Ba2ZrTiO6 [Fm-3m], substitutional La impurity at the Ba site (La_Ba); HSE06 hybrid DFT (remark: further charges may be stable); donor level (+/0) above E_v: 3.79 eV; donor level (+/0) below E_c: 0.08 eV
ScWN3 [R3c], antisite Sc on the W sublattice (Sc_W); r2SCAN with HSE06 band edges; transition level (3+/3−) above E_v: 1.21 eV; transition level (3+/3−) below E_c: 1.23 eV
Bi6MgO8(SO4)2 [C2], substitutional Li impurity at the Mg site (Li_Mg); HSE06 hybrid DFT; donor level (+/0) above E_v: 0.70 eV; donor level (+/0) below E_c: 3.60 eV; acceptor level (0/−) above E_v: 0.73 eV; acceptor level (0/−) below E_c: 3.57 eV
ErMoO4F [P21/c], F vacancy; r2SCAN with HSE06 band edges (remark: further charges may be stable; 4f levels left out); donor level (+/0) above E_v: 4.05 eV; donor level (+/0) below E_c: 1.19 eV
HfZrO4 [Pc], La on Zr's site next to W on Hf's site, an ordered alloy; PBE0 (remark: some electrons of La_Zr–W_Hf(-5) may be the host's own; La_Zr–W_Hf(-5) may not be converged; La_Zr–W_Hf(-7) may not be converged; some electrons of La_Zr–W_Hf(-7) may be the host's own; the host may rearrange around La_Zr–W_Hf(-7)); transition level (5−/7−) above E_v: 5.98 eV
La3Mo4O16F [P-1], substitutional Cl impurity at the O site (Cl_O), site 2i at 0.45 0.83 0.0; r2SCAN with HSE06 band edges (remark: further charges may be stable); donor level (+/0) above E_v: 3.83 eV; donor level (+/0) below E_c: 1.26 eV
YAG (Y3Al5O12) [Ia-3d], Ta on Al's site, site 16a at 0 0 0; HSE06 hybrid DFT; double donor level (2+/+) above E_v: 4.56 eV; double donor level (2+/+) below E_c: 1.75 eV; donor level (+/0) above E_v: 5.55 eV; donor level (+/0) below E_c: 0.76 eV; acceptor level (0/−) above E_v: 5.82 eV; acceptor level (0/−) below E_c: 0.48 eV
AgHg2BS4 [Pmn21], Ag monovacancy (V_Ag); HSE06 hybrid DFT (remark: further charges may be stable); transition level (3+/+) above E_v: 0.30 eV; transition level (3+/+) below E_c: 1.34 eV; transition level (+/−) above E_v: 0.34 eV; transition level (+/−) below E_c: 1.30 eV
zinc blende GaAs [F-43m], H–N complex (H_i–N_As); HSE06 hybrid DFT (remark: the host may rearrange around N_As–H_i(-1)); acceptor level (0/−) above E_v: 1.09 eV; acceptor level (0/−) below E_c: 0.26 eV
ZnAl10O16 [R3m], substitutional Si impurity at the Al site (Si_Al), site 3a at 0 0 0.31; HSE06 hybrid DFT (remark: further charges may be stable); donor level (+/0) above E_v: 6.33 eV; donor level (+/0) below E_c: 0.08 eV
Na3AsS3 [P213], Mg on Na's site, site 4a at 0.82 0.82 0.82; HSE06 hybrid DFT; transition level (+/−) above E_v: 2.40 eV; transition level (+/−) below E_c: 1.03 eV
Sr4O(SeO3)Se2 [Pm], substitutional S impurity at the O site (S_O), site 1b at 0.67 0.5 0.33; HSE06 hybrid DFT; transition level (2+/0) above E_v: 0.70 eV; transition level (2+/0) below E_c: 2.66 eV
brannerite-type CdV2O6 [C2/m], O monovacancy (v_O), site 4i at 0.33 0 0.87; DD-RSH-CAM (remark: further charges may be stable); double donor level (2+/+) above E_v: 1.84 eV; double donor level (2+/+) below E_c: 2.84 eV
SrAl2S4 [Fddd], substitutional Cl impurity at the S site (Cl_S), site 32h at 0.0 0.25 0.67; HSE06 hybrid DFT; transition level (+/−) above E_v: 3.70 eV; transition level (+/−) below E_c: 1.11 eV; double acceptor level (−/2−) above E_v: 4.58 eV; double acceptor level (−/2−) below E_c: 0.23 eV
Pb2SmAl3O8 [Pn-3m], substitutional Bi impurity at the Pb site (Bi_Pb); r2SCAN with HSE06 band edges (remark: further charges may be stable; The perfect crystal gains by a distortion that a defect or a carrier set off in another calculation, so it is probably unstable at 0 K, and these numbers are for the undistorted form; 4f levels left out); donor level (+/0) above E_v: 3.19 eV; donor level (+/0) below E_c: 0.88 eV; acceptor level (0/−) above E_v: 3.34 eV; acceptor level (0/−) below E_c: 0.73 eV
Bi4Se3S3 [Pmc21], substitutional Sn impurity at the Bi site (Sn_Bi), site 2a at 0 0.09 0; HSE06 hybrid DFT (remark: further charges may be stable); transition level (+/−) above E_v: 0.67 eV; transition level (+/−) below E_c: 1.01 eV
CaF2 [Fm-3m], Y on Ca's site; PBE0 (remark: the host may rearrange around Y_Ca(-1)); transition level (+/−) above E_v: 9.20 eV
Rb3Ac2BiS6 [C2/m], substitutional N impurity at the S site (N_S), site 8j at 0.23 0.34 0.71; r2SCAN+rVV10 with HSE06 band edges; triple donor level (3+/2+) above E_v: 0.57 eV; triple donor level (3+/2+) below E_c: 3.19 eV; acceptor level (0/−) above E_v: 0.93 eV; acceptor level (0/−) below E_c: 2.83 eV
wurtzite AlN [P63mc], Ga–C complex (Ga_Al–C_N); HSE06 hybrid DFT; donor level (+/0) above E_v: 0.70 eV; donor level (+/0) below E_c: 4.90 eV; acceptor level (0/−) above E_v: 1.66 eV; acceptor level (0/−) below E_c: 3.94 eV
PdSeO3 [C2/m], F on O's site, site 8j at 0.22 0.31 0.71; DD-RSH-CAM; donor level (+/0) above E_v: 2.24 eV; donor level (+/0) below E_c: 1.49 eV; acceptor level (0/−) above E_v: 3.45 eV; acceptor level (0/−) below E_c: 0.28 eV
stillwellite-type BaBPO5, B monovacancy (V_B); HSE06 hybrid DFT; triple acceptor level (2−/3−) above E_v: 2.88 eV; triple acceptor level (2−/3−) below E_c: 4.65 eV
monoclinic HfO2 [P21/c], N–H complex (N_i–H_i); PBE0 (remark: H_i–N_i(-2) can rearrange into a lower defect; the host may rearrange around H_i–N_i(-2); H_i–N_i can rearrange into a lower defect); transition level (0/2−) above E_v: 3.71 eV
petedunnite (CaZnSi2O6) [C2/c], Ho on Ca's site; r2SCAN with HSE06 band edges (remark: further charges may be stable; 4f levels left out); transition level (+/−) above E_v: 5.62 eV; transition level (+/−) below E_c: 0.55 eV
PdGeSeS2 [C2/m], antisite Ge on the Pd sublattice (Ge_Pd); HSE06 hybrid DFT (remark: further charges may be stable); donor level (+/0) above E_v: 0.62 eV; donor level (+/0) below E_c: 1.42 eV